Simulation summary

* tetragonal AlCd3Pt4 (space group No. 123): r2SCAN average QTAIM charge of Pt -0.99 e, average QTAIM charge of Cd 0.57 e, average QTAIM charge of Al 2.25 e
* SrCaTc2O8 (space group I-4): r2SCAN average QTAIM charge of Sr 1.68 e, average QTAIM charge of Ca 1.67 e, average QTAIM charge of Tc 2.43 e, average QTAIM charge of O -1.03 e